Calculated properties

rSCAN gives Mg4Ni3In (No. 123) a N(E) within ~0.2 eV of EF of 0.444 states/eV per atom.

LDA gives WNb3Si3Ge (No. 6) a N(E) within ~0.2 eV of EF of 0.489 states/eV per atom.

PBEsol gives Ta4InC2As (No. 187) a N(E) within ~0.2 eV of EF of 0.367 states/eV per atom, a Hill shear modulus of 117.7 GPa, a Hill-averaged Young's modulus of 297.1 GPa, an elastic stiffness constant C11 of 340.2 GPa, an elastic stiffness constant C12 of 102.8 GPa and an elastic stiffness constant C13 of 165.1 GPa.

HSE06 predicts that Nb2GaP (No. 166) (on the lattice of Zr2GaP) has a N(E) within ~0.2 eV of EF of 0.561 states/eV per atom and a ⟨vF⟩ of 4.392 10⁵ m/s.

HSE06 gives a ZrGe(001) slab (No. 62) (5.4 Å film) a N(E) within ~0.2 eV of EF of 0.435 states/eV per atom.

LAK gives Ti2Ni7 (No. 12) a N(E) within ~0.2 eV of EF of 0.921 states/eV per atom.

HSE12s+SOC gives BaAuSi (No. 194) a N(E) within ~0.2 eV of EF of 0.667 states/eV per atom.

SCAN+rVV10 predicts that FeCl2F6 (No. 148) (at 4.5 GPa) has a N(E) within ~0.2 eV of EF of 0.563 states/eV per atom, a spin polarisation in the vicinity of the Fermi level of 99.98 % and a largest on-site spin moment of 2.321 μ_B.

GAM predicts that TaPt2 (No. 139) has a N(E) within ~0.2 eV of EF of 0.451 states/eV per atom, a ⟨vF⟩ of 4.579 10⁵ m/s, an intraband plasma frequency ωp (isotropic average) of 4.194 eV, an in-plane Drude plasma frequency of 4.417 eV, an intraband plasma energy for polarisation parallel to the c axis of 3.709 eV and a directionally averaged resistivity–mean free path product of 14.82 10⁻¹⁶ Ω m².

r2SCAN predicts that a LaIr2GaGe(100) slab (No. 129) (8.4 Å film) has a N(E) within ~0.2 eV of EF of 0.528 states/eV per atom.

WC predicts that Nb5C4N (No. 166) has a N(E) within ~0.2 eV of EF of 0.388 states/eV per atom.

v2-sregTM predicts that MgLuPd4In2 (No. 166) (+0.75% uniaxial strain along [0001]) has a N(E) within ~0.2 eV of EF of 0.373 states/eV per atom.

PBEsol gives a (101) slab of BaCo2Si2 (about 11 Å thick (on the ordered crystal's own axes), with Ge for the outermost Si) a N(E) within ~0.2 eV of EF of 0.733 states/eV per atom, a spin polarisation in the vicinity of the Fermi level of 1.16 % and a largest on-site spin moment of 0.503 μ_B.

r2SCAN gives a RuPtNi2Al4(110) slab (No. 99) (8.5 Å film) a N(E) within ~0.2 eV of EF of 0.371 states/eV per atom.

HSE06 gives a Hf2Ni4ZnAl(10-10) slab (No. 164) (10.5 Å film) a N(E) within ~0.2 eV of EF of 0.406 states/eV per atom.

LDA gives A15 Nb a N(E) within ~0.2 eV of EF of 1.510 states/eV per atom.

HSE06 predicts that InAl3N2As2 (No. 156) (+3.6% shear strain between [1-100] and [11-20]) has a N(E) within ~0.2 eV of EF of 0.034 states/eV per atom, a strain energy of 2.715 meV/atom and a shearing stress of 1.373 GPa.

LDA gives Y2ZrN3 (P-3m1) (at 8 GPa) a N(E) within ~0.2 eV of EF of 0.181 states/eV per atom.

HSE06 predicts that MnFe2In3 (No. 123) (remark: not the ground state) has a N(E) within ~0.2 eV of EF of 0.281 states/eV per atom, a spin polarisation in the vicinity of the Fermi level of -21.29 % and a largest on-site spin moment of 3.892 μ_B.

PBEsol+SOC predicts that Hf3Mn2Ag (P4/mmm) has a N(E) within ~0.2 eV of EF of 0.801 states/eV per atom.

PBEsol predicts that Rh2Ni (No. 71) has a N(E) within ~0.2 eV of EF of 1.668 states/eV per atom, a ⟨vF⟩ of 2.684 10⁵ m/s, a Hill shear modulus of 131.4 GPa, a Hill-averaged Young's modulus of 339.9 GPa, a Poisson's ratio (Voigt–Reuss–Hill average) of 0.293 and a polycrystalline longitudinal sound velocity of 6.199 km s⁻¹.

PBEsol+D3 predicts that CdGa3 (Cmmm) (+2% uniaxial strain along [010]) has a N(E) within ~0.2 eV of EF of 0.356 states/eV per atom and a ⟨vF⟩ of 11.92 10⁵ m/s.

vdW-DF-C09 gives an YRh3P(100) slab (No. 107) (3.9 Å film) a N(E) within ~0.2 eV of EF of 0.571 states/eV per atom.

TM predicts that a WTiC2(10-10) slab (No. 157) (14.8 Å film) has a N(E) within ~0.2 eV of EF of 0.415 states/eV per atom.

r2SCAN+SOC predicts that Zr4C2SbS (No. 187) has a N(E) within ~0.2 eV of EF of 0.366 states/eV per atom.

HSE06 predicts that Ni2PdS4 (No. 65) (at 12 GPa) has a N(E) within ~0.2 eV of EF of 0.385 states/eV per atom.

HISS gives Fe2PtPd (No. 123) (+1.6% biaxial strain in the (001) plane) (remark: doubtful: it relaxed to a cell whose proportions differ from the given one's by over 8%) a N(E) within ~0.2 eV of EF of 0.260 states/eV per atom, a spin polarisation in the vicinity of the Fermi level of -40.07 %, a largest on-site spin moment of 3.598 μ_B, a strain energy of 4.024 meV/atom and an average in-plane normal stress (+ tensile, − compressive) of 2.779 GPa.

r2SCAN+SOC predicts that Ta3Au2 (No. 139) has a N(E) within ~0.2 eV of EF of 0.607 states/eV per atom.

PBEsol gives Sn3Ge (I-42d) a N(E) within ~0.2 eV of EF of 0.507 states/eV per atom.

WC gives La2CdSi (No. 225) a N(E) within ~0.2 eV of EF of 0.755 states/eV per atom and a ⟨vF⟩ of 3.374 10⁵ m/s.

optB88-vdW+SOC gives VFeCoAl (No. 216) a N(E) within ~0.2 eV of EF of 0.813 states/eV per atom, a largest on-site spin moment of 0.578 μ_B and a maximum absolute site-resolved orbital moment m_orb of 0.008 μ_B.

rSCAN gives FeB2 (No. 59) a N(E) within ~0.2 eV of EF of 0.252 states/eV per atom.